Task: estimate the DFT (r2SCAN) result for NiPt9Zr2 [P4/mmm, #123].
Answer: energy above hull 11 meV/atom, cohesive energy 6.37 eV/atom, states at Fermi level 0.64 per eV per atom, unenhanced Sommerfeld coefficient 18.2 mJ/(mol K²), density 17.62 g/cm³ and formation energy with spin-orbit coupling -0.745 eV/atom

Task: estimate the PBEsol+DMFT result for Ti4NbCo5 [P4/mmm] (-0.8% biaxial strain in the (100) plane).
Answer: electronic heat capacity coefficient γ 48.15 mJ/(mol K²)

Q: What does DFT (PBEsol) give for marcasite-type osmium diantimonide (OsSb2)?
A: The lowest optical phonon at the zone centre (negative if imaginary) is 92.89 cm⁻¹, the mean linear thermal expansion coefficient at 300 K is 6.148 10⁻⁶/K, the mean Grüneisen parameter at 300 K is 1.411, the heat capacity at constant pressure at 300 K is 71.73 J/(mol K) and the entropy at 298.15 K is 103.32 J/(mol K).

Task: estimate the DFT (r2SCAN) result for AuGa2LaRh [P4/nmm, #129].
Answer: energy above hull 45 meV/atom, cohesive energy 4.48 eV/atom, states at Fermi level 0.76 per eV per atom, unenhanced Sommerfeld coefficient 8.95 mJ/(mol K²), density 9.63 g/cm³ and formation energy with spin-orbit coupling -0.797 eV/atom

Q: What does DFT (r2SCAN) give for Ba2NbO6Rh [Fm-3m, #225]?
A: The vibrational entropy (50 K) is 14 J/(mol K), the vibrational entropy (100 K) is 54 J/(mol K), the vibrational entropy (200 K) is 142 J/(mol K), the vibrational entropy (298 K) is 215 J/(mol K), the vibrational entropy (600 K) is 369 J/(mol K) and the vibrational entropy (1000 K) is 492 J/(mol K).

Q: What does DFT (r2SCAN) give for La2(SO4)3 (lanthanum sulfate) [R-3c, #167]?
A: The vibrational entropy (50 K) is 68 J/(mol K), the vibrational entropy (100 K) is 156 J/(mol K), the vibrational entropy (200 K) is 289 J/(mol K), the vibrational entropy (298 K) is 391 J/(mol K), the vibrational entropy (600 K) is 617 J/(mol K) and the vibrational entropy (1000 K) is 813 J/(mol K).
As measured, La2(SO4)3 (C2/c) has a standard entropy of 67 cal/(mol K) (298 K).

Q: What does r2SCAN+rVV10, harmonic, at constant volume give for GePtSr [P213, #198]?
A: The harmonic heat capacity at 298 K by r2SCAN is 71.7 J/(mol K).

Q: What does DFT (r2SCAN) give for FeGaGe [Fddd, #70]?
A: The energy above hull is 107 meV/atom, the cohesive energy is 3.76 eV/atom, the states at Fermi level is 0.47 per eV per atom, the unenhanced Sommerfeld coefficient is 3.36 mJ/(mol K²) and the density is 7.53 g/cm³.